Computed values

Calculations on NaMgPO4·H2O (space group Pmn2_1, #31) with r2SCAN yield a conventional cell volume (20 atoms) of 200.4 Å³ and a volume per atom of 10.02 Å³. Calculations on Lu3ZrRu4 (space group C2/m, #12) with MACE-MPA-0 (machine-learned potential) yield a volume of the unit cell (32 atoms) of 584.1 Å³. Calculations on lautite (CuAsS) with PET-OMAD-S (machine-learned potential) yield a conventional cell volume (Z = 4) of 226.9 Å³. Calculations on zinc-blende indium bismuthide with PBEsol yield a conventional cell volume (8 atoms) of 303.9 Å³. With r2SCAN, we obtain for ScAu6In (space group C2/m, #12) a volume of the conventional unit cell (Z = 2) of 290.6 Å³. With r2SCAN, we obtain for La2Ru3Ir (space group R-3m, #166) a volume of the unit cell (hexagonal axes) of 340.4 Å³ and a number of atoms in the cell of 18. Calculations on RbAg3Te2 (space group C2/m, #12) with r2SCANh yield a volume of the conventional unit cell of 699.4 Å³ and a number of atoms in the cell of 24. Calculations on BaMnSb2O8 (space group C2/m, #12) with r2SCAN yield a unit cell volume of 363.2 Å³ and a number of formula units Z of 2. With r2SCAN+rVV10, we obtain for NaSrBiBr6 (space group P-31c, #163) a cell volume of 613.1 Å³, a number of formula units Z of 2 and a volume per atom of 34.06 Å³. With SCAN, we obtain for VO2 (space group P21/c) a unit cell volume of 131.2 Å³ and a number of atoms in the cell of 12. With r2SCAN+rVV10, we obtain for Nd3Th (space group Pm-3m, #221) a conventional cell volume of 135.0 Å³, a number of formula units Z of 1 and a volume per atom of 33.75 Å³. Calculations on tungsten sulfoselenide (WSeS) (space group P-6m2, #187) with PBE+D3(BJ) yield a volume of the conventional unit cell (12 atoms) of 223.3 Å³. Calculations on Nb3C2 (space group P4/mbm, #127) with AM05 yield a conventional cell volume (Z = 2) of 117.6 Å³ and a volume per atom of 11.76 Å³. Calculations on Ti2HgO (space group P-3m1, #164) with r2SCAN yield a unit-cell volume of 114.1 Å³, a number of formula units Z of 2 and a volume per atom of 14.26 Å³. Calculations on 2H-elemental silver with PET-MAD-S 1.6 (machine-learned potential) yield a volume of the unit cell of 34.94 Å³, a number of atoms in the cell of 2 and a volume per atom of 17.47 Å³. With PBEsol, we obtain for InB4N3As2 (space group R3m, #160) a unit cell volume (hexagonal axes) of 324.7 Å³ and a number of formula units Z of 3. Calculations on aluminum antimonide (AlSb) with SCAN yield a conventional cell volume of 235.2 Å³, a number of formula units Z of 4 and a volume per atom of 29.40 Å³. Calculations on ScRuNiIn (space group F-43m, #216) with HSE06 yield a volume of the unit cell of 251.2 Å³ and a number of formula units Z of 4. With PBE+D3, we obtain for Heusler Rh2MnSn a volume of the unit cell (16 atoms) of 240.2 Å³ and a volume per atom of 15.01 Å³. Calculations on Sc4MgNi (space group F-43m, #216) with r2SCAN yield a unit cell volume (96 atoms) of 2074 Å³. With HSE06+D3, we obtain for Ag4SeF2 (space group I4/mmm, #139) a unit cell volume of 298.9 Å³, a number of atoms in the cell of 14 and a volume per atom of 21.35 Å³. Calculations on MgBr2 (space group P42/mnm) with HSE06 yield a volume of the unit cell of 162.5 Å³ and a number of formula units Z of 2. With PET-OMat-S+D3(BJ) (machine-learned potential), we obtain for CdZnTe2 (space group P3m1, #156) a unit cell volume of 251.1 Å³ and a number of atoms in the cell of 8. With r2SCAN, we obtain for TiSi2O6 (space group C2, #5) a unit cell volume of 256.5 Å³ and a number of formula units Z of 2. Calculations on NaSr2NiCl3 (space group P4/mmm) with r2SCAN+rVV10 yield a conventional cell volume of 195.0 Å³, a number of atoms in the cell of 7 and a volume per atom of 27.86 Å³. With PET-OMat-S (machine-learned potential), we obtain for V11Mn (space group Immm, #71) a unit cell volume (Z = 2) of 315.4 Å³ and a volume per atom of 13.14 Å³. With r2SCAN, we obtain for CuTi2Sb3 (space group P-4m2) a unit cell volume of 118.4 Å³ and a number of atoms in the cell of 6. With r2SCAN, we obtain for Rb6Si2O7 (space group P2_1/c, #14) a volume of the conventional unit cell (30 atoms) of 573.3 Å³. With PET-OMat-S (machine-learned potential), we obtain for NbMo (space group R-3m) a volume of the unit cell (hexagonal axes, 6 atoms) of 104.9 Å³. Calculations on Ni10O9(OH)2 (space group P-3m1, #164) with r2SCAN+U+rVV10 yield a cell volume V of 200.1 Å³, a number of formula units Z of 1 and a volume per atom of 8.700 Å³. With mBEEF, we obtain for Rh4Pt5 (space group I4/mmm) a unit-cell volume of 253.8 Å³ and a number of atoms in the cell of 18. With r2SCAN, we obtain for ScGeSe (space group P4/nmm, #129) a unit cell volume (Z = 2) of 117.7 Å³.